Computed values

r²SCAN predicts that the Al-Pt-Co compound Al5PtCo2 in I4/mmm has an elastic stiffness constant C33 of 165.4 GPa, an elastic stiffness constant C44 of 88.52 GPa, a VRH Poisson's ratio of 0.328, a polycrystalline longitudinal elastic wave velocity vl of 5.901 km s⁻¹, a transverse elastic wave velocity in the polycrystal of 2.986 km s⁻¹ and a θD^el of 423.1 K.